First-principles data

Compound  Space group  Case  Theory  Remark  Result
TcFe2Sr3O9  C2/m  -  r2SCAN+U  -  technetium site moment -0.50 μ_B
Fe2Ba2OS2F2  I4/mmm  -  r²SCAN  -  lowest optical-branch frequency at the BZ center (negative for an imaginary mode) 72.23 cm-1
MgScSb  P4/nmm  -  r²SCAN  -  computed E_gap with SO coupling 0.00 eV
Ni2Sr2As2N  C2/m  -  r²SCAN  -  per-atom electron population of the occupied Ni(3d) states 8.7; occupied Ni 3d band center relative to the Fermi level -2.49 eV; per-atom electron population of the occupied As(4s) states 1.7; occupied As 4s band center relative to the Fermi level -11.33 eV; per-atom electron population of the occupied As(4p) states 4.2; occupied As 4p band center relative to the Fermi level -3.30 eV
Ir4Zn4Cr  Cm  -  SevenNet-0 (machine-learned potential)  -  bulk modulus B_0 156 GPa
Na2CaZrSi2O7F2  P21/c  Mg on Na's site, site 4e at 0.11 0.07 0.12  r2SCAN with HSE06 band edges  -  ZPL position for hole capture by a center of charge 0 5.91 eV; structural relaxation energy after a defect of charge 0 captures a hole 1.34 eV; average vibrational quantum for hole capture by a center of charge 0 76 meV; lower-bound estimate of the Huang–Rhys parameter S for hole trapping in charge state 0 17.6; classical barrier ΔE_b for non-radiative hole capture in the 0 charge state 3.91 eV; photoluminescence peak energy for radiative recombination of a valence-band hole with the defect in charge state 0 4.57 eV
Y2LaC3O9F3  Amm2  -  HSE06+BSE  doubtful  E_B of the lowest-lying direct exciton 1.902 eV; lowest optically allowed excitonic transition energy 5.426 eV; 589 nm refractive index with excitonic contributions included 1.830
K3VF6  C2/m  -  r2SCAN+U  -  computed bandgap energy 1.86 eV
LiNbCl6 (lithium hexachloroniobate)  R-3  Li_{i}  r2SCAN+rVV10 with HSE06 band edges  further charges may be stable; The perfect crystal gains by a distortion that a defect or a carrier set off in another calculation, so it is probably unstable at 0 K, and these numbers are for the undistorted form  unpaired-spin count for q = +1 0.00; unpaired-spin count for q = 0 1
MoZn3N4  Pmn21  -  PET-OMat-S (machine-learned potential)  -  lowest optical-branch frequency at the BZ center (negative for an imaginary mode) 99.95 cm-1
V5C2  C2/m  (041) surface  r²SCAN  -  specific surface energy 2.91 J/m^2
Sn2NiSc3  Pnma  -  r²SCAN  -  nickel site moment 0.11 μ_B
Ga4AlSb5  R3m  Mg on Ga's site, site 3a at 0 0 0.2  r2SCAN+rVV10 with HSE06 band edges  -  (-/0) CTL above the VBM 0.02 eV; (-/0) CTL below the CBM 0.94 eV
IrMn8Nb3  P3m1  193Ir Mössbauer spectrum  r²SCAN  -  Ir IS vs. Ir metal 0.23 mm/s
PdAsS  P213  one arsenic and one palladium atom with their lattice sites swapped, charge: 0  r²SCAN  -  formation energy of a pair of neighbouring anti-site defects 2.60 eV
Cr3Mo2W  Cmmm  -  r²SCAN  -  plasma frequency ω_p 6.06 eV; square root of the mean-square Fermi velocity 6.50 ×10⁵ m/s; bulk resistivity × electron mean free path 9.23 ×10⁻¹⁶ Ω m²; smallest principal plasma frequency 5.81 eV; maximum plasma frequency 6.21 eV; ρ × λ (best axis) 8.71 ×10⁻¹⁶ Ω m²